Zr2CoNiSi2 [C2/m], +1.5% uniaxial strain along [100], other dimensions held by r2SCAN+SOC -> density of states within about 0.2 eV of the Fermi energy 0.546 states/eV per atom
Si4CSn2Ge [P1] by optPBE-vdW (remark: doubtful: it includes the strain energy of another functional's geometry) -> energy per atom referenced to the Cm-ordered phase with 100% unlike pairs -88.12 meV per atom
Pd2V3TeS6 [P-62m] by r2SCAN -> interband ε2 averaged over 800–2500 nm 19
Cs5PaO6 [C2/m] by r2SCAN+rVV10 -> V/N 23.7 Å^3/atom
WVZrSnS8 [P-1] by r2SCAN -> ρ 4.478 g/cm³, average nearest-neighbour interatomic distance 2.419 Å, lattice parameter along the a axis 6.728 Å, lattice parameter b 7.023 Å, c 7.328 Å, average distance from the V site to its 6 nearest neighbors 2.387 Å
Sr2Cu2Zn [Immm] by HSE06 -> calculated E_gap 0.00 eV
Li2PdRhF8 [Cmmm] by r2SCAN -> n(Pd 4d) per atom summed over filled states 8.0, centre of gravity of the occupied Pd 4d states with respect to the top of the valence band -3.46 eV, n(Rh 4d) per atom summed over filled states 7.0, centre of gravity of the occupied Rh 4d states with respect to the top of the valence band -2.05 eV, n(F 2p) per atom summed over filled states 5.6, centre of gravity of the occupied F 2p states with respect to the top of the valence band -4.45 eV
GaPSeS3 [P1], interstitial Se by r2SCAN with HSE06 band edges (remark: further charges may be stable) -> zero-phonon energy for electron capture at a centre of charge +2 2.36 eV, structural relaxation energy after a defect of charge +2 captures an electron 1.07 eV, average vibrational quantum for electron capture by a centre of charge +2 21 meV, classical energy barrier to non-radiative electron capture by the defect in charge state +2 0.39 eV, emission peak energy for radiative electron capture in charge state +2 1.29 eV, emission linewidth at 300 K for electron capture by the +2 charge state 0.57 eV
InTaO3 [C2/m] by r2SCAN -> ∂Eg/∂p -208 meV/GPa, calculated band gap volume deformation potential 5.02 eV, calculated logarithmic volume derivative of the minimum direct bandgap 5.05 eV, modulus of hydrostatic compression 24.1 GPa
chalcopyrite zinc silicon arsenide, XPS Si 2p3/2 signal by HSE06 -> electron binding energy with the valence band edge Ev taken as zero 99.89 eV
YIn3S6 [P21/m], F replacing S, 2e position (0.96, 0.25, 0.1), grown under conditions most conducive to this defect by r2SCAN with HSE06 band edges (remark: further charges may be stable) -> energy of formation for net charge +1 with the electron chemical potential at the VBM -1.04 eV, energy of formation for net charge 0 with the electron chemical potential at the VBM 0.92 eV
Pd2CuZn3Ga3 [P-62m] by r2SCAN -> n(Pd 4d) per atom summed over filled states 9.4, normalized first moment of the occupied Pd 4d projected density of states about EF -3.67 eV, n(Cu 3d) per atom summed over filled states 9.8, normalized first moment of the occupied Cu 3d projected density of states about EF -3.65 eV, n(Zn 3d) per atom summed over filled states 10, normalized first moment of the occupied Zn 3d projected density of states about EF -7.76 eV
NaCuBi2O2Se2 [P-4m2] by MACE-MPA-0 (machine-learned potential) -> E_f -0.83 eV/atom
BaGaAlO4 [C2] by r2SCAN -> elastic constant C11 123 GPa, elastic constant C12 63.5 GPa, elastic constant C13 49.8 GPa, elastic constant C22 117 GPa, elastic constant C23 49.5 GPa, elastic constant C33 139 GPa
SrMg2Ag4 [I4/mmm] by r2SCAN -> ε″ (interband, 3 eV) 4.9, ε″ (interband, 5 eV) 3.6
bismuth selenobromide [Pnma] by r2SCAN+rVV10 -> energy above the convex hull 0.0 meV per atom, cohesive energy (E_coh) 2.88 eV/atom, ρ 6.84 g/cm³, ΔEf with SOC -0.543 eV/atom [measured: density 6.94 g/cm³ (298 K, X-ray)]
D019 Mg0.75Cd0.25 by r2SCAN -> V/N 21.4 Å^3/atom
LiYZrON2 [R3m] by r2SCAN+rVV10 -> V/N 12.8 Å^3/atom
Ba2AuAs [Fm-3m] by r2SCAN+rVV10 -> Ba root mean square displacement (1D RMSD) at 298 K 0.117 Å, Au root mean square displacement (1D RMSD) at 298 K 0.146 Å, As root mean square displacement (1D RMSD) at 298 K 0.110 Å
Ag(111) grown on trigonal Pr2O3(0001) by r2SCAN+rVV10 -> closest atomic contact across the interface 2.54 Å, interface dipole 1.03 eV
kappa-phase Zr9Mo4Ni, neutral Zr monovacancy, Wyckoff position 12k (0.2, 0.4, 0.06), Zr-rich limit by r2SCAN (remark: ends as Ni on Zr's site beside a vacancy of Ni) -> formation energy before geometry optimization 3.85 eV, change in total magnetic moment 0.0 Bohr magnetons
BaAl3Ge [P4/mmm] by r2SCAN -> net magnetization 0.00 μB per atom
hafnium silicate [I41/amd], complex of La replacing Hf and Al replacing Si by r2SCAN (remark: Al_Si–La_Hf can rearrange into a lower defect) -> pairing energy ((Al_Si–La_Hf) (q = -1) formed from Al_Si (q = 0) + La_Hf (q = -1), > 0 is attractive) -0.03 eV
Ag(111) on SnO2(110), lattice match 4 by r2SCAN+rVV10 with HSE06 band edges (remark: this method failed a lab check: a barrier's change between two metals on one substrate) -> φBn -0.196 eV, φBp 3.05 eV [measured: Ag on SnO2: Schottky barrier for electrons 0.65 eV (298 K, photoresponse)]
Ti2RuZn [P4/mmm] by r2SCAN -> real relative permittivity (n² − k²) at 633 nm 11, imaginary part of the dielectric function at 633 nm 27
TiS2 [P63/mmc] by r2SCAN+rVV10 (remark: has imaginary modes; may be too low, without LO-TO splitting) -> high-frequency edge of the phonon DOS 404 1/cm
Na5CrCl8 [Cmmm] by r2SCAN+U+rVV10 shifted to the HSE06 gap -> E_onset (direct absorption, α = 1/μm) 4.37 eV, calculated energy difference ΔE (absorption onset minus band gap) 0.13 eV, E_onset (direct absorption, α = 10/μm) 4.81 eV, direct optical absorption coefficient α at λ = 589 nm 0.00 per μm, ideal solar cell efficiency for a 0.5 μm thick absorber with direct absorption only 0.0 %
MnCr2Se4 [Fd-3m] by r2SCAN -> Pugh's ductility index (B/G) 2.56, longitudinal speed of sound 4.68 km/s, transverse wave speed cT 2.37 km/s, average sound speed v_avg 2.66 km/s, θ_Debye 284 K, minimal lattice thermal conductivity (k_min) 0.68 W/m-K
Ga4SiO8 [C2/m], temp. 600 K by r2SCAN -> frequency at which the normalised accumulated lattice thermal conductivity for 100 nm crystallites reaches 50% 110 1/cm, frequency at which the normalised accumulated lattice thermal conductivity for 100 nm crystallites reaches 90% 285 1/cm
Ca3AuN [Pm-3m] by r2SCAN -> DOS at EF 0.49 per eV per atom
TiRh6In5 [Cmmm] by r2SCAN -> shear modulus G 66.5 GPa, elastic modulus 177 GPa, Poisson's ratio (μ) 0.33, ρ 10.6 g/cm³, modulus of hydrostatic compression 177 GPa, AU 0.93
Bi4Se3S5 [Cm] by PET-OMAD-S+D3(BJ) (machine-learned potential) -> V/N 23.0 Å^3/atom